Compound & Space group & Method & Result \\
\hline
MgCdS2 & P-4m2 & rVV10 & unit cell volume 97.73 Å³; number of formula units Z 1 \\
MoReB2 & I41md & PBE & unit cell volume 164.5 Å³; number of formula units Z 4 \\
Ta3Mo2CrN6 & P3m1 & PBEsol & unit cell volume (Z = 1) 119.1 Å³ \\
NiAs-type rhodium monotelluride & - & PBE & unit cell volume (4 atoms) 84.60 Å³; volume per atom 21.15 Å³ \\
Pd2Pt6Si & Immm & PBEsol & unit cell volume (Z = 2) 263.1 Å³ \\
KLi2As & Pmmn & AM05 & unit cell volume 187.1 Å³; number of atoms in the cell 8; volume per atom 23.39 Å³ \\
CoPd3 & R-3m & PBEsol & unit cell volume (hexagonal axes) 164.2 Å³; number of formula units Z 3 \\
Zn2YSi2 & P4/mmm & r2SCAN & unit cell volume 86.74 Å³; number of atoms in the cell 5 \\
LaPt & Cmcm & r2SCAN & unit cell volume (Z = 4) 203.0 Å³; volume per atom 25.37 Å³ \\
Cu3AsS4 & P-43m & r2SCAN & unit cell volume 145.4 Å³; number of atoms in the cell 8 \\
Mg2Pb2SSe3 & P3m1 & PET-OMat-S+D3(BJ) (machine-learned potential) & unit cell volume (8 atoms) 248.2 Å³ \\
BaAg4PbS4 & P-3m1 & HSE06 & unit cell volume 233.0 Å³; number of formula units Z 1 \\